DFT results

formula  space group  theory  remark  result
SrP2  P21/c  r²SCAN  -  electron effective mass mn* (density of states) 0.65 m0; conduction band effective density of states Nc at room temperature 1.3e+19 cm⁻³; energy separation between the two lowest conduction bands 0.19 eV; effective mass of a hole (m*h) 0.89 m0; mh* (DOS) 1.4 m0; effective density of states in the valence band at room temperature 4.3e+19 cm⁻³
Ti35W  P-6m2  r²SCAN  -  formation energy 0.04 eV/atom
Y3InN2  P63/mmc  r²SCAN  -  shear elastic modulus 70 GPa; elastic modulus (E) 173 GPa
TbInSiO5  P212121  r²SCAN  4f moments left out  net magnetic moment μ 0.00 Bohr magnetons per atom